First-principles data

Crystal & Space group & Method & E_form [eV atom⁻¹] \\
\hline
InKSe & Pmn2_1 & r2SCAN+rVV10 & -0.84 \\